Computed values

La4PAsBiSb (space group P2/m) / hybrid DFT (HSE06) / unit-cell volume: 255.1 Å³ / number of formula units Z: 1